First-principles data

* tetragonal Li<sub>2</sub>BrCl in P4/mmm: r2SCAN meta-GGA volume of the conventional unit cell 75.31 Å³, number of formula units Z 1
* Ga3Al2As4Sb in R3m: r2SCAN meta-GGA volume of the conventional unit cell (hexagonal axes, 30 atoms) 719.3 Å³
* trigonal actinium aluminum silicide AcAl<sub>2</sub>Si<sub>2</sub> in P-3m1: r2SCAN meta-GGA volume of the conventional unit cell 115.1 Å³, number of formula units Z 1
* orthorhombic lutetium nickel tantalum oxide Lu<sub>3</sub>Ni<sub>2</sub>TaO<sub>9</sub> in P2<sub>1</sub>2<sub>1</sub>2<sub>1</sub>: r2SCAN+U volume of the conventional unit cell (60 atoms) 675.6 Å³